DFT results

crystal	symmetry	case	theory	result
Sc3GeTe2	Fddd	-	r2SCAN	minimum plasma frequency over polarization directions 2.92 eV; ratio of the second-largest to the largest principal plasma energy 1; planar-surface αs 60 %; visible light transmission (VLT) at 10 nm film thickness 36 %; plasmonic quality factor −ε1/ε2 at 633 nm 0.00; reflectance at 633 nm 39 %
TiB4	Immm, #71	wavelength: 350, thickness: 10	PBEsol	minimum plasma frequency over polarization directions 3.67 eV; ratio of the second-largest to the largest principal plasma energy 0.97; reflectance at 350 nm 38 %; plasmonic quality factor −ε1/ε2 at 350 nm 0.00; L* 76; CIELAB red–green component 0.00